HfSiO₄ [No. 141], Bᵢ diffusion, zircon-type, q = -1 | DFT (r2SCAN) | migration energy along [0 1 0] 1.32 eV | upper limit of the migration energy for three-dimensional diffusion 1.39 eV
Al2O3 [C2/m], Cu migration by the interstitial mechanism, θ-phase, charge +1 | DFT (r2SCAN) | migration energy along [0 1 0] 0.07 eV | Em in the (2 0 1̄) plane (upper bound) 1.97 eV | upper limit of the migration energy for three-dimensional diffusion 2.39 eV